Simulation summary

When Sc6Bi4SeS (space group C2/m) is calculated with SevenNet-l3i5 (machine-learned potential), the heat of formation is -1.0 eV per atom.